DFT results

Fd-3m La2Hf2O7(110) on Ibam Ba2ZnSb2(011) | r²SCAN+rVV10 | work of separation W_sep 0.433 J/m^2 | shortest film–substrate distance 2.09 angstrom | interfacial dipole energy -0.658 eV